Calculated properties

When CaSb (P63/mmc) is calculated with HSEsol+SOC, the unit cell volume is 126.4 Å³, the number of atoms in the cell is 4 and the volume per atom is 31.61 Å³.